{"compound": "Ca₃LaTe₄", "space_group": "Cmmm, no. 65", "method": "r2SCAN+rVV10", "imaginary part of the interband dielectric function at 0.5 eV": 0.08, "imaginary part of the interband dielectric function at 0.75 eV": 0.58, "imaginary part of the interband dielectric function at 1 eV": 1.1, "imaginary part of the interband dielectric function at 1.25 eV": 1.0, "imaginary part of the interband dielectric function at 1.5 eV": 1.1, "imaginary part of the interband dielectric function at 2 eV": 0.44}
{"compound": "Zr5Ag", "space_group": "P4/mmm", "method": "DFT (r2SCAN)", "absorption cross section per unit volume of a small sphere in water from 400 to 700 nm [μm²/μm³]": 16, "absorption cross section per unit volume of a small sphere in water from 700 to 1350 nm [μm²/μm³]": 4.2}